crystal	space group	case	theory	remark	result
V(110)/M′-fergusonite-structured YTaO₄(010)	-	-	r2SCAN+rVV10 with HSE06 band edges	-	n-type SBH 1.33 eV
monoclinic niobium vanadium sulfide Nb₂VS₄	C2/m	-	r2SCAN with spin–orbit coupling	-	MAE per unit volume 0.064 MJ/m³; magnetocrystalline energy 0.049 meV per magnetic atom
tetragonal intermetallic CaPdAl₆	P4/mmm	-2.4% biaxial strain in the (001) plane	DFT-r2SCAN	without LO-TO splitting	top zone-centre optical mode 399 cm^-1
cubic lutetium nickel oxide Lu₂Ni₂O₇	Fd-3m	-	DFT-PBEsol	-	elastic constant C44 121.3 GPa; transverse elastic wave velocity in the polycrystal 3.661 km/s; Debye temperature ΘD from the average sound velocity 558.3 K